HSE06 run on NaTa3O8 (Ibam) finished: electronic permittivity = 4.80, refractive index = 2.19, birefringence = 0.079, reflectance below the gap = 0.139, electronic polarisability = 17.7 Å³ per formula unit
LDA run on MnP-type NiSi (Pnma), interstitial B finished: binding energy of one added B atom = -2.08 eV, volume that one added B atom takes up = 6.0 Å³, change of the cell's net moment with one B atom added = 0.00 μB